First-principles data

- Mg2Pd2Ga3 (C2/m): r2SCAN meta-GGA bulk resistivity at room temperature 15 μΩ·cm
- AlGaZr$_6$ (P-6m2): r2SCAN meta-GGA bulk resistivity at room temperature 63 μΩ·cm
- CaBa (Fd-3m), with the lattice vectors of BaSr: DFT (PBEsol) (remark: doubtful: two programs disagree under PBEsol) bulk resistivity at room temperature 81 μΩ·cm
- C15 LaNi2 (Fd-3m): r2SCAN meta-GGA bulk resistivity at room temperature 33 μΩ·cm
- HfScB$_4$ (P6/mmm): PBEsol with spin–orbit coupling bulk resistivity at room temperature 7 μΩ·cm
- Ti$_2$TaC$_3$ (P4/nmm): DFT (PBEsol) bulk resistivity at room temperature 22 μΩ·cm
- NbTaCN (P-3m1): DFT (PBEsol) bulk resistivity at room temperature 42 μΩ·cm
- VCo$_2$Si (Fm-3m): DFT (PBEsol) bulk resistivity at room temperature 65 μΩ·cm
- LaPt4In (F-43m): PBEsol with spin–orbit coupling bulk resistivity at room temperature 88 μΩ·cm
- Y3Mg3PdGe2 (P-62m): r2SCAN meta-GGA bulk resistivity at room temperature 43 μΩ·cm
- TiSb$_2$ (I4/mcm): r2SCAN meta-GGA bulk resistivity at room temperature 51 μΩ·cm
- Zn$_2$AgTa (P4mm): r2SCAN meta-GGA bulk resistivity at room temperature 11 μΩ·cm